First-principles data

DFT (PBEsol) run on orthorhombic MnVO4 (#65) finished: conventional cell volume = 111.9 Å³, number of formula units Z = 2
revPBE run on tetragonal Hf3Si2 (#127) finished: conventional cell volume = 184.0 Å³, number of formula units Z = 2